First-principles data

zinc-blende SnGe | vdW-DF-cx | cell volume V (8 atoms) 236.9 Å³